DFT results

When RbTlMoS₄ in Cmcm is calculated with r²SCAN+rVV10, the effective electron mass in the a direction is 0.36 mₑ, the electron mass parallel to the b-axis is 0.63 mₑ and the electron effective mass along c is 0.73 mₑ.

When Na₂HfTe₃O₁₂ in R3̄m is calculated with r2SCAN meta-GGA, the effective mass of conduction electrons within the a–b plane is 0.47 mₑ and the electron effective mass along c is 0.39 mₑ.

When K2NiF4-type C2S is calculated with r2SCAN meta-GGA, the effective mass of conduction electrons within the a–b plane is 0.59 mₑ and the electron effective mass along c is 0.77 mₑ.

When PaMo₂O₈ in Cm is calculated with r2SCAN meta-GGA, the electron mass parallel to the b-axis is 1.3 mₑ, the effective electron mass at 4° to the [101] direction is 9.3 mₑ and the effective electron mass at 22° to the [101̄] direction is 20 mₑ.